Simulation summary

| crystal | space group | functional | saturation magnetization [T] | spin polarization P at the Fermi energy [%] |
|---|---|---|---|---|
| Ba2HfIrO6 | Fm-3m | r²SCAN | 0.085 | -100 |